Ca2YPtO6 (space group P21/c) by HSE -> calculated energy gap 0.66 eV
rhombohedral sodium indate (space group R3m, No. 160) by r²SCAN -> calculated energy gap 2.55 eV; vs observed: NaInO2 (R-3m): band gap = 3.9 eV (powder)
trigonal ZrCaSeO₆ (space group P312, No. 149) by AM05 -> calculated energy gap 2.07 eV
monoclinic Pa₂Tl₃NaTe₆ (space group C2/m, No. 12) by HSE -> calculated energy gap 1.31 eV
rhombohedral Al₃NaCs₂F₁₂ (space group R3̄m, No. 166) by HSE -> calculated energy gap 9.45 eV
SrRhCoSi2 (space group I-4m2), (100) surface, 4.0 Å film by HISS -> calculated energy gap 0.00 eV
monoclinic Lu₂YF₃Br₆ (space group C2/m, No. 12), under uniaxial strain of +1% in the [001] direction by rVV10 -> calculated energy gap 3.38 eV
triclinic C₉H₁₃NO₁₀ (space group P1̄, No. 2) by r2SCAN+rVV10 -> calculated energy gap 3.59 eV
Sn2Si2CGe3 (space group Amm2) by HSE12 -> calculated energy gap 0.00 eV
tetragonal BaSr₄S₅ (space group I4/mmm, No. 139) by r²SCAN -> calculated energy gap 2.75 eV
BeAlSiPN2 (space group Cc) by GGA-PBEsol -> calculated energy gap 1.29 eV
orthorhombic HfSi₂GeO₈ (space group Cmm2, No. 35) by LC-ωPBE -> calculated energy gap 10.45 eV
rhombohedral Ga₇N₂P₅ (space group R3m, No. 160) by optB88-vdW -> calculated energy gap 0.00 eV
trigonal Rh₃LiGe₆ (space group P3̄m1, No. 164) by r²SCAN -> calculated energy gap 0.00 eV
α-tungsten hexachloride, at 2 GPa by rVV10 -> calculated energy gap 1.37 eV
orthorhombic alumina (space group Pna2₁, No. 33) by GW (G₀W₀@r2SCAN) -> calculated energy gap 8.56 eV; vs observed: Al2O3 (α, R-3c): band gap = 8.8 eV (direct)
trigonal TmCaKBr₆ (space group P3̄1c, No. 163) by HSE (remark: 4f levels left out) -> calculated energy gap 5.91 eV
tetragonal InAlPt₂Ta₂ (space group P4̄m2, No. 115) by r²SCAN -> calculated energy gap 0.97 eV
monoclinic UNi₂Cs₂S₄ (space group C2/m, No. 12) by r²SCAN -> calculated energy gap 0.00 eV
tetragonal MoTi₄Nb₃ (space group P4/mmm, No. 123) by HSE -> calculated energy gap 0.00 eV
NaPt3O6 (space group Cmmm) by HSE -> calculated energy gap 0.00 eV
orthorhombic CdSrCsF₆ (space group Imma, No. 74) by r²SCAN -> calculated energy gap 0.46 eV
Ti2VMoN2 (space group Imm2), -2% uniaxial strain along [001] by optPBE-vdW -> calculated energy gap 0.00 eV
triclinic Na₄Ge₂S₅ (space group P1̄, No. 2) by HSE -> calculated energy gap 3.32 eV